compound & symmetry & theory & result \\
\hline
VGaFe2 & P4/mmm & DFT (PBEsol) & volume of the conventional unit cell 45.14 Å³; number of formula units Z 1; volume per atom 11.29 Å³ \\
K2SrCdBi2 & P-4m2 & DFT-LDA & volume of the conventional unit cell 211.4 Å³; number of atoms in the cell 6 \\
InGaSb2 & Pmn21 & DFT (PBE) & volume of the conventional unit cell 265.3 Å³; number of atoms in the cell 8 \\
L12 Fe3Pd & Pm-3m & DFT (PBEsol) & volume of the conventional unit cell 49.29 Å³; number of formula units Z 1; volume per atom 12.32 Å³ \\
Al3NP2 & I-4m2 & DFT-LDA & volume of the conventional unit cell 192.0 Å³; number of formula units Z 2 \\
Fe6Pd7In13 & R-3 & DFT (PBE) & volume of the conventional unit cell (hexagonal axes) 1395 Å³; number of formula units Z 3 \\
CsCl-type VRu & - & TPSS & volume of the conventional unit cell (Z = 1) 26.65 Å³ \\
rock-salt lithium hydride & - & PET-OMAD-S (machine-learned potential) & volume of the conventional unit cell (8 atoms) 62.40 Å³; volume per atom 7.800 Å³ \\
K4ThSe4 & P-1 & DFT (PBEsol) & volume of the conventional unit cell 325.0 Å³; number of formula units Z 1 \\
Zr3Pd3Al2Ga & Ama2 & r2SCAN meta-GGA & volume of the conventional unit cell (36 atoms) 634.0 Å³ \\
ordered In0.25Ga0.25Al0.5Sb & Amm2 & r2SCAN meta-GGA & volume of the conventional unit cell (16 atoms) 490.9 Å³ \\
KLi4Pd3F12 & Im-3 & r2SCAN meta-GGA & volume of the conventional unit cell 442.0 Å³; number of formula units Z 2; volume per atom 11.05 Å³ \\
Ba2NiSi3 & Fmmm & r2SCAN meta-GGA & volume of the conventional unit cell 1185 Å³; number of atoms in the cell 48 \\
In2Al2AsP3 & P-4m2 & TM & volume of the conventional unit cell 186.3 Å³; number of formula units Z 1 \\
Ag11V12O36 & C2 & r2SCAN+U & volume of the conventional unit cell 1712 Å³; number of formula units Z 2 \\
Gd3WC7 & Cmcm & PBE+U & volume of the conventional unit cell (Z = 4) 556.2 Å³ \\
CoCu & R-3m & DFT (PBEsol) & volume of the conventional unit cell (hexagonal axes) 130.2 Å³; number of atoms in the cell 12 \\
Tl2Rh2NpS6 & C2/m & r2SCAN meta-GGA & volume of the conventional unit cell 510.4 Å³; number of atoms in the cell 22 \\
YSc2Ga3N6 & C2 & DFT (PBEsol) & volume of the conventional unit cell 262.5 Å³; number of atoms in the cell 24 \\
PdGa2 & I4/mcm & DFT (PBEsol) & volume of the conventional unit cell 193.1 Å³; number of atoms in the cell 12 \\
LiAgBr2 & I41/amd & r2SCAN+rVV10 & volume of the conventional unit cell (Z = 4) 356.2 Å³; volume per atom 22.26 Å³ \\
GaAg & Pm-3m & DFT (PBEsol) & volume of the conventional unit cell 33.81 Å³; number of atoms in the cell 2 \\
GaAlN2 & Cm & DFT (PBEsol) & volume of the conventional unit cell (16 atoms) 174.7 Å³; volume per atom 10.92 Å³ \\
NpPt2Ge2 & P21/c & DFT (PBEsol) & volume of the conventional unit cell 364.2 Å³; number of atoms in the cell 20; volume per atom 18.21 Å³ \\